First-principles data

HSE06 run on La2Ni3Si2 (space group C2/m), (001) surface plane, 11.9 Å thick film (remark: doubtful: it includes the strain energy of another functional's geometry) finished: γ_surf = 1.30 J/m^2
r2SCAN run on BeCu on 3C-SiC(110) finished: interfacial energy σ = 2.44 J/m^2
r2SCAN run on RuIrGaSi (space group F-43m), 193Ir nuclear gamma resonance (NGR) spectrum finished: isomer shift at Ir nuclei with respect to a metallic Ir absorber = -0.82 mm/s, electric quadrupole splitting at the iridium nucleus = 0.00 mm/s
HSE06 run on MoWB (space group P4/mbm) finished: heat of formation = -0.31 eV/atom
r²SCAN+U run on LiScVO4 (space group Imma) finished: volume = 11.0 Å³/atom
r²SCAN+rVV10 run on GST (space group Cm) finished: plasma energy ħω_p = 0.85 eV, root-mean-square Fermi velocity = 4.76 ×10⁵ m/s, product of resistivity and mean free path = 363 ×10⁻¹⁶ Ω m², min. plasma freq. = 0.38 eV, ħω_p (max) = 1.25 eV, product of resistivity and electron mean free path along the most favourable axis = 191 ×10⁻¹⁶ Ω m²
r2SCAN run on Zn2GeSiN4 (space group I-4), self-trapped electron polaron (remark: no self-trapped carrier was found) finished: energy gain upon self-trapping = 0.00 eV
r²SCAN+rVV10 run on indium(III) selenide (space group Imm2), at T = 300 K finished: lattice thermal conductivity κ_L in the a direction = 4.2 W/m-K, lattice contribution to the b-axis thermal conductivity = 1.7 W/m-K, c-axis phonon thermal conductivity k_ph = 1.8 W/m-K [expt.: In2Se3 (α): thermal conductivity 1.05 W/(m K) (300 K); In2Se3 (β, R-3m): thermal conductivity 4 W/(m K) (in the basal plane, 5 nm thick layer, micro-Raman with FEA)]
r2SCAN run on Nb4ZnSi (space group P4/mcc) finished: net spin moment = 0.00 μ_B/atom
r2SCAN run on calcium iridate (space group R-3c) finished: ε′(633 nm) = 8.1, dielectric loss factor ε″ at 633 nm wavelength = 2.4
r2SCAN run on Ba3Be2As4 (space group C2/m) finished: heat of formation = -0.95 eV/atom
r²SCAN+U run on Mg3MnVO5 (space group Cm) finished: spin-spiral energy gain over the lowest collinear state = 2.5 meV per magnetic atom, spin-spiral rotation angle per unit length = 501 ° per nm, real-space periodicity of the spiral magnetic order = 7 angstrom, canting angle from collinear alignment of the spin spiral's closest spins that rotate relative to each other = 75 degrees